Lu₂SrO₂F₄ (space group #164) | r2SCAN+rVV10 | volume of the unit cell 119.7 Å³ | number of formula units Z 1
SnGe3Se2Te2 (space group R3m) | rev-vdW-DF2 | volume of the unit cell (hexagonal axes) 634.7 Å³ | number of formula units Z 3 | volume per atom 26.45 Å³